First-principles data

Compound	Symmetry	Theory	Total spin moment per formula unit [μB]
Cs1 In1 Sb4 Zr3	P6/mmm	r2SCAN+rVV10	0.00